## Si2CN4(100)/rhombohedral GeTe(11-20) stack, lattice match 2
r2SCAN+rVV10 results
work of separation: 0.663 J/m²
shortest nearest-neighbour distance across the interface: 1.92 Å
dipole potential step across the interface: 0.820 eV

## Cr2AlC(0001)/Ti3AlC2(0001) stack
r2SCAN+rVV10 results
work of separation: 5.08 J/m²
shortest nearest-neighbour distance across the interface: 2.46 Å
work function difference (Cr2AlC minus Ti3AlC2): 0.0454 eV

## LaB6(111)/YCu5(0001) stack
r2SCAN+rVV10 results
work of separation: 2.59 J/m²
shortest nearest-neighbour distance across the interface: 2.17 Å
work function difference (LaB6 minus YCu5): -0.179 eV

## Mo(110)/Tm(0001) stack
r2SCAN+rVV10 results
work of separation: 3.72 J/m²
shortest nearest-neighbour distance across the interface: 2.79 Å
work function difference (Mo minus Tm): 1.31 eV

## NbRh3(100)/CaZnF4(001) stack
r2SCAN+rVV10 results
remark: this method failed a lab check: work of separation
work of separation: 1.76 J/m²

## Cmcm InBr(110) on P21/c LaTaO4(100)
r2SCAN+rVV10 results
work of separation: 0.511 J/m²
shortest nearest-neighbour distance across the interface: 2.23 Å
dipole potential step across the interface: 0.570 eV

## Ir(111)/ReB2(10−10)
r2SCAN+rVV10 results
work of separation: 5.01 J/m²
Wad (capped at 2γ_metal): 5.01 J/m²
wetting angle: 44 deg
interface spacing: 1.97 Å

## P4/nmm BiOI(001) on Pm-3m BaSnO3(100)
r2SCAN+rVV10 results
work of separation: 0.382 J/m²
shortest nearest-neighbour distance across the interface: 3.24 Å
dipole potential step across the interface: -0.754 eV

## RuAl(100)/tetragonal GeO2(100) stack, lattice match 2
r2SCAN+rVV10 results
remark: this method failed a lab check: work of separation
work of separation: 2.97 J/m²

## AgBr(110)/ilmenite-type CaSnO3(10-14) stack, lattice match 3
r2SCAN+rVV10 results
work of separation: 0.977 J/m²
shortest nearest-neighbour distance across the interface: 2.20 Å
dipole potential step across the interface: 0.408 eV

## NdZn(110)/Ti2Se(100) stack
r2SCAN+rVV10 results
work of separation: 2.20 J/m²
shortest nearest-neighbour distance across the interface: 2.60 Å
work function difference (NdZn minus Ti2Se): -0.46 eV

## FeAs2(101)/Si(100) stack
r2SCAN+rVV10 results
work of separation: 2.22 J/m²
shortest nearest-neighbour distance across the interface: 2.30 Å
dipole potential step across the interface: -0.131 eV

## LaSe(100)/Rh(100) stack
r2SCAN+rVV10 results
work of separation: 2.93 J/m²
shortest nearest-neighbour distance across the interface: 2.58 Å
work function difference (LaSe minus Rh): -2.89 eV

## Gd3BiO3(001)/WSe2(0001) stack
r2SCAN+rVV10 results
work of separation: 0.714 J/m²
shortest nearest-neighbour distance across the interface: 2.99 Å

## W(110)/N-terminated Ta2N(11−21)
r2SCAN+rVV10 results
work of separation: 3.91 J/m²
Wad (capped at 2γ_metal): 3.91 J/m²
wetting angle: 90 deg
interface spacing: 1.39 Å

## R-3m RbLaO2(0001) on Pnnm CaBr2(010), fit 2
r2SCAN+rVV10 results
work of separation: 0.121 J/m²
shortest nearest-neighbour distance across the interface: 3.49 Å
dipole potential step across the interface: -0.840 eV

## NaBr(100)/Cu2ZnGeTe4(001) stack
r2SCAN+rVV10 results
work of separation: 0.338 J/m²
shortest nearest-neighbour distance across the interface: 2.68 Å
dipole potential step across the interface: -0.808 eV

## Re(0001)/InTaO4(010)
r2SCAN+rVV10 results
remark: this method failed a lab check: a work of adhesion's change between two substrates
work of separation: 1.76 J/m²
Wad (capped at 2γ_metal): 1.76 J/m²
wetting angle: 117 deg

## PbTi3O7(101)/YCuS2(001) stack
r2SCAN+rVV10 results
work of separation: 0.80 J/m²
shortest nearest-neighbour distance across the interface: 2.05 Å
dipole potential step across the interface: -1.08 eV

## AuZn(100)/Sr2TiO4(001) stack
r2SCAN+rVV10 results
remark: this method failed a lab check: work of separation
work of separation: 1.25 J/m²

## Ag2SO4(001)/WSe2(0001) stack
r2SCAN+rVV10 results
work of separation: 0.44 J/m²
shortest nearest-neighbour distance across the interface: 3.03 Å
dipole potential step across the interface: 0.80 eV

## CuGaO2(01-12)/ZnIn2Te4(100) stack
r2SCAN+rVV10 results
work of separation: 0.298 J/m²
shortest nearest-neighbour distance across the interface: 2.85 Å
dipole potential step across the interface: 0.177 eV

## PtO2(110)/Ca3AsN(100) stack
r2SCAN+rVV10 results
work of separation: 2.36 J/m²
shortest nearest-neighbour distance across the interface: 2.22 Å

## Pt(001)/KCl(001)
r2SCAN+rVV10 results
remark: this method failed a lab check: a work of adhesion's change between two substrates
work of separation: 0.57 J/m²
Wad (capped at 2γ_metal): 0.57 J/m²
wetting angle: 141 deg

## Ni3Ge(100)/Ir(100) stack
r2SCAN+rVV10 results
work of separation: 5.57 J/m²
shortest nearest-neighbour distance across the interface: 2.37 Å
work function difference (Ni3Ge minus Ir): -0.53 eV

## Mo(110)/PdCoO2(01−12)
r2SCAN+rVV10 results
remark: this method failed its lab check
work of separation: 3.68 J/m²
Wad (capped at 2γ_metal): 3.68 J/m²
wetting angle: 85 deg

## Au(100)/Ga2Se3(010) stack
r2SCAN+rVV10 results
remark: this method failed a lab check: work of separation
work of separation: 0.987 J/m²

## Al3Sc(111)/V-terminated VB2(0001)
r2SCAN+rVV10 results
work of separation: 4.02 J/m²
Wad (capped at 2γ_metal): 3.00 J/m²
wetting angle: 0 deg
interface spacing: 2.17 Å

## hexagonal MoS2(0001)/Zn2PN3(100) stack
r2SCAN+rVV10 results
work of separation: 0.441 J/m²
shortest nearest-neighbour distance across the interface: 2.75 Å
dipole potential step across the interface: -0.239 eV

## Fm-3m VN(100) on Fm-3m Pt(100), fit 3
r2SCAN+rVV10 results
work of separation: 2.80 J/m²
shortest nearest-neighbour distance across the interface: 2.13 Å
work function difference (VN minus Pt): -2.25 eV

## RbLuS2(0001)/GaP(110) stack, lattice match 3
r2SCAN+rVV10 results
work of separation: 0.309 J/m²
shortest nearest-neighbour distance across the interface: 3.33 Å
dipole potential step across the interface: -3.05 eV

## LaYO3(001)/Rb2Te(110) stack
r2SCAN+rVV10 results
work of separation: 0.73 J/m²
shortest nearest-neighbour distance across the interface: 2.64 Å
dipole potential step across the interface: 0.61 eV